First-principles data

As1 Hg3 I1 Se4 (P6_3mc, no. 186) was studied in r2SCAN+rVV10, where its E_above_hull equals 0.0 meV/atom, its crystal binding energy relative to isolated atoms equals 2.20 eV/atom, its ρ equals 7.16 g/cm3 and its formation energy with SOC equals -0.259 eV/atom.